First-principles data

Compound; Symmetry; Theory; Result
SrMg(TeO3)2; P21/c; r2SCAN; ΔHf -2.00 eV per atom
Na2S4O6·2H2O; C2; r2SCAN; mean atomic volume 13.3 A^3/atom